Within optB88-vdW, Mn3HgS2Te2 (P3m1) (remark: not the ground state) is found to have a magnetic moment of 1.85 μB per atom.
the β-Ga0.75Al1.25O3/β-Ga1.5Al0.5O3 heterojunction, strained to β-Ga0.75Al1.25O3 (001) was studied in a dielectric-dependent hybrid + spin-orbit coupling (remark: this method failed a lab check: barrier for holes), where its hole barrier from the first layer into the second equals -0.182 eV.
Within DFT (LDA), SrIrSn (P4/nmm) is found to have a density of states within about 0.2 eV of the Fermi level of 0.577 states/eV per atom.
Within DFT (r2SCAN), ordered Ga0.2Al0.8N (I4/m) (+1% uniaxial strain along [001]) is found to have an energy relative to the unstrained cell of 0.819 meV/atom and a uniaxial stress, positive in tension of 3.236 GPa.
Within DFT-PBEsol, Ba3Au2Sn3 (Cmcm) is found to have a magnetic moment of 0.00 μB per atom.
Cs2CdI2Cl2 (I4/mmm) was studied in r2SCAN+rVV10, where its mean Bader basin volume (Cs) equals 37.8 Å³, its mean Bader basin volume (Cd) equals 17.0 Å³, its mean Bader basin volume (I) equals 54.8 Å³ and its mean Bader basin volume (Cl) equals 29.6 Å³.
Within DFT (r2SCAN), Ba8MgAu4 (C2/m) is found to have an elastic constant (C44) of 10.5 GPa, an elastic constant (C55) of 9.0 GPa, an elastic constant (C66) of 10.1 GPa, an elastic constant (C15) of -1.6 GPa, an elastic constant (C25) of 0.0 GPa and an elastic constant (C35) of -2.3 GPa.
Na2SiO3 (Cmc21) (at 300 K) was studied in DFT (r2SCAN), where its lattice thermal conductivity (a) equals 4.6 W/(m K), its lattice thermal conductivity (b) equals 4.8 W/(m K) and its lattice thermal conductivity (c) equals 7.5 W/(m K).
RbAgHfF6 (P-31c) was studied in DFT (r2SCAN), where its electron effective mass equals 0.70 electron masses.
ScPd14Te (P4/mmm) was studied in DFT (r2SCAN), where its mean Bader charge (Sc) equals 1.66 e, its mean Bader charge (Pd) equals -0.15 e and its mean Bader charge (Te) equals 0.44 e.
Sc4SnSbTe2 (P2/m) was studied in r2SCAN+rVV10, where its elastic constant (C46) equals 18.3 GPa.
Hf5AlC2 (P-6m2) was studied in MVS, where its density of states within about 0.2 eV of the Fermi level equals 0.305 states/eV per atom.
Cs2Tl2IrO4 (C2/m) was studied in r2SCAN+rVV10, where its electron density of states mass equals 8.5 m_e, its effective density of conduction states at 300 K equals 6.3e+20 per cm³, its distance to the next conduction band of its spin equals 0.00 eV, its hole mass equals 1.9 m_e, its hole density of states mass equals 2.4 m_e and its effective density of valence states at 300 K equals 9.6e+19 per cm³.
Within PET-OMat-S (machine-learned potential), Sc3RhGa2 (P4/mmm) (remark: doubtful: it relaxed to a cell whose proportions differ from the given one's by over 8%) is found to have a bulk modulus of 91 GPa.
A (311)-oriented surface of RhSn2 (Cmce) (Sn termination above 2 Sn) was studied in DFT (r2SCAN), where its work function equals 4.47 eV.
Ba3PtO4 (I4/mmm) was studied in DFT (r2SCAN), where its volume equals 18.2 Å³ per atom.